Simulation summary

Calculations on the In–vacancy pair moving on the Al sublattice in θ-aluminum(III) oxide (q=-3) with HSE06 hybrid DFT yield a migration energy along [0 1 0] of 2.62 eV. Calculations on Na2ZnSi3O8 (P21) with r2SCAN meta-GGA yield a largest component of the Pockels tensor of 0.45 pm/V, a largest product of the cubed refractive index and the Pockels coefficient of 1.70 pm/V and a max. EO figure of merit n³r/ε_r (ε_r parallel to the field) of 0.25 pm/V. Calculations on defect chalcopyrite zinc selenogallate (calculated at 600 K) with r2SCAN meta-GGA yield a median free path of the heat carriers of 52 nm, a median velocity of the phonons responsible for heat conduction of 2.2 km/s and a median lifetime of heat-carrying phonons of 22 ps. With r2SCAN meta-GGA, we obtain for Au3Pd4 (Immm) a spectral reflectance R(λ) at 450 nm of 54 %, a spectral reflectance R(λ) at 550 nm of 60 %, a spectral reflectance R(λ) at 633 nm of 64 % and a spectral reflectance R(λ) at 650 nm of 65 %. With r2SCAN meta-GGA, we obtain for In2Ni2Mg (P21/m) a number of electrons in occupied 3d states per Ni atom of 9.0, a centre of gravity of the occupied Ni 3d states with respect to the Fermi energy of -1.53 eV, a number of electrons in occupied 5s states per In atom of 1.2, a centre of gravity of the occupied In 5s states with respect to the Fermi energy of -5.98 eV, a number of electrons in occupied 5p states per In atom of 2.5 and a centre of gravity of the occupied In 5p states with respect to the Fermi energy of -3.23 eV. With r2SCAN meta-GGA, we obtain for RuTaO5 (Cc) a bulk modulus K of 149 GPa. With OFR2, we obtain for a neutral Ag vacancy (V_{Ag}) in CuAgPS4 (I-4) (35-atom supercell, referenced to the pure elements) (remark: doubtful: it includes the strain energy of another functional's geometry) a ΔE_f of 1.08 eV. Calculations on AlScBa2Se5 (Cmc21) (calculated at 600 K) with r²SCAN+rVV10 yield a median phonon group velocity (heat-carrying modes, minimum-κ direction) of 1.5 km/s and a median lifetime of phonons carrying heat along the worst-conducting direction of 11 ps.